Compound & Space group & System & Functional & Remark & Result \\
\hline
olshanskyite (Ca₂[B₃O₃(OH)₆](OH)·3H₂O) & - & - & DFT (r2SCAN) & - & closest H–O contact distance 0.97 Å; closest B–O contact distance 1.45 Å; closest Ca–O contact distance 2.38 Å \\
ThOSe & P4/nmm & O self-interstitial (Oᵢ) & r2SCAN with HSE06 band edges & further charges may be stable & PL band width W(300 K) for hole capture by the -2 state 0.39 eV \\
Sr2IrTaO6 & Fm-3m & 193Ir Mössbauer spectrum & DFT (r2SCAN) & - & iridium isomer shift referenced to metallic iridium -2.03 mm/s; quadrupole splitting ΔEQ of Ir 0.00 mm/s \\
HgBeTe₂ & I4̄2d & missing Hg atom (v(Hg)), in the growth that favours it most & r2SCAN+rVV10 with HSE06 band edges & - & defect formation energy at mid-gap 0.20 eV \\
RbPuSiS4 & P-1 & - & r2SCAN+rVV10 & - & saturation magnetisation μ_0M_s 0.32 T \\
Ti2ZnC & R-3m & - & DFT (r2SCAN) & - & average Bader volume of Ti 10.0 Å^3; average Bader volume of Zn 21.2 Å^3; average Bader volume of C 12.9 Å^3 \\
TiSi₄C₅ & I4̄ & - & PET-MAD-S 1.6 (machine-learned potential) & - & G_VRH 131.8 GPa; Young's modulus (Voigt–Reuss–Hill average) 325.4 GPa; C11 352.6 GPa; C12 113.8 GPa; C13 145.1 GPa; C33 324.5 GPa \\
hcp Au & - & +1% uniaxial strain along [11-20], other dimensions held & SevenNet-0 (machine-learned potential) & without LO-TO splitting & maximum zone-center phonon frequency (no LO-TO splitting) 106 cm⁻¹ \\